| compound | symmetry | theory | cell volume V (8 atoms) [Å³] |
|---|---|---|---|
| Lu3Pt5 | P-62m | r2SCAN | 153.8 |
| rock-salt ScN | Fm-3m | PBEsol | 89.46 |